DFT results

We ran DFT-LDA on MoSi2-type CuHf2 in I4/mmm and found that its E_form is -0.2 eV atom⁻¹.

We ran r2SCAN meta-GGA on Mg2MnNi3 in P63/mmc and found that its shear modulus is 62.1 GPa, its Young's modulus E is 158 GPa, its Poisson ratio is 0.28, its density is 5.73 g/cm^3, its K is 118 GPa and its universal anisotropy index A^U is 0.24.

We ran r2SCAN meta-GGA on Fe2YB6 in Immm and found that its bulk modulus B is 213 GPa.

We ran r2SCAN meta-GGA on SnCd2SiAs4 in I-42m and found that its V/N is 26 Å^3/atom.

We ran r2SCAN meta-GGA on the 121Sb Mössbauer resonance in CuPdSrSb2 in I-4m2 and found that its Sb isomer shift δ (vs. InSb) is 0.84 mm/s, its electric quadrupole interaction parameter eQV_zz for antimony is -9.85 mm/s, its electric field gradient V_zz at Sb is 22.5 ×10²¹ V/m² and its EFG asymmetry parameter η at the Sb site is 0.01.

We ran HSE06 hybrid DFT on Zr on La's site next to a vacancy of La in hexagonal La2O3 in P-3m1 (remark: the host may rearrange around Zr_La–v_La(-4); Zr_La–v_La(-4) may not be converged) and found that its ε(-3/-4) − E_v is 5.16 eV and its E_c − ε(-3/-4) is 0.15 eV.

When C3H6ClNO in P2_1/c is calculated with r2SCAN+rVV10 shifted to the HSE06 gap, the direct absorption edge (α = 1 μm⁻¹) is 6.72 eV, the calculated onset–gap separation (E_onset − E_gap) is 0.23 eV, the direct absorption edge (α = 10 μm⁻¹) is 6.99 eV, the direct absorption coefficient at 589 nm is 0.00 per μm and the limiting efficiency of a 0.5-micrometre-thick solar cell based on the direct absorption spectrum is 0.0 %.

When hole carriers in Bi2Ca2Sr2Se in I4/mmm is calculated with HSE06+SOC, the maximum power factor divided by relaxation time at 600 K is 10 ×10¹⁰ W/(m K² s).

We ran r2SCAN meta-GGA on Cu3InSe4 in I-42m and found that its interband imaginary permittivity ε″ at 0.5 eV is 20, its interband imaginary permittivity ε″ at 0.75 eV is 23, its interband imaginary permittivity ε″ at 1 eV is 7.6, its interband imaginary permittivity ε″ at 1.25 eV is 3.3, its interband imaginary permittivity ε″ at 1.5 eV is 1.2 and its interband imaginary permittivity ε″ at 2 eV is 0.52.

When FeCoCaF6 in P4_2nm is calculated with r2SCAN+U, the Co atomic magnetic moment μ(Co) is -2.64 Bohr magnetons and the Fe atomic magnetic moment μ(Fe) is 3.48 Bohr magnetons.

We ran r2SCAN meta-GGA on GaZnIrCo in F-43m and found that its Co 3d partial density of states at the Fermi level per eV per Co atom is 0.34, its Ir 5d partial density of states at the Fermi level per eV per Ir atom is 0.22, its Zn 3d partial density of states at the Fermi level per eV per Zn atom is 0.015, its Ga 4s partial density of states at the Fermi level per eV per Ga atom is 0.023 and its Ga 4p partial density of states at the Fermi level per eV per Ga atom is 0.16.

We ran r2SCAN meta-GGA on RuCoYP2 in I-4m2 and found that its ε_1 at 633 nm is 5.0 and its imaginary part of the dielectric constant at a wavelength of 633 nm is 16.

When AlInZrTa in P4mm is calculated with PET-OMAD-S (machine-learned potential), the E_form is -0.2 eV atom⁻¹.

When InLa3O6 in P2_1/c is calculated with r2SCAN meta-GGA, the net magnetization is 0.0 μB per atom.

We ran DFT (PBEsol) on AgBa4NaC2O10 in I-42m (pressure: 12 GPa) and found that its V/N is 13 Å^3/atom.

When Ta6Mo5Sn in Immm is calculated with r2SCAN meta-GGA, the shortest Ta–Mo bond length is 2.75 Å and the shortest Ta–Sn bond length is 2.88 Å.